Formula & Symmetry & Case & Theory & Remark & Result \\
\hline
GaSbO$_{3}$ & P2$_{1}$/c & - & DFT-r2SCAN & - & LTC in the direction of easiest heat flow at 300 K from the phonon Boltzmann equation at the r2SCAN level 5.23 W m-1 K-1 \\
PdF2-type NiF$_{2}$ & Pa$\bar{3}$ & temperature: 300 & DFT-r2SCAN & without scattering by spins & LTC in the direction of easiest heat flow at 300 K from the phonon Boltzmann equation at the r2SCAN level 12.81 W m-1 K-1; isotope-pure κ$_{ph}$ at T = 300 K, averaged over directions (BTE, r2SCAN) 13.02 W m-1 K-1; phononic thermal conductivity κ$_{ph}$ parallel to the crystallographic a axis at 300 K from the BTE at the r2SCAN level 12.81 W m-1 K-1; r2SCAN lattice thermal conductivity κ$_{L}$ in the b direction at 300 K from the phonon Boltzmann equation 12.81 W m-1 K-1; lattice thermal conductivity along the c axis at 300 K (BTE, r2SCAN) 12.81 W m-1 K-1 \\
LiCdBO$_{3}$ & P$\bar{1}$ & - & DFT-r2SCAN & - & LTC in the direction of easiest heat flow at 300 K from the phonon Boltzmann equation at the r2SCAN level 7.72 W m-1 K-1; r2SCAN gain in phonon thermal conductivity at 300 K with all elements monoisotopic 2.34 % \\
geikielite (MgTiO3) & R-3 & - & DFT-r2SCAN & - & LTC in the direction of easiest heat flow at 300 K from the phonon Boltzmann equation at the r2SCAN level 12.29 W m-1 K-1 \\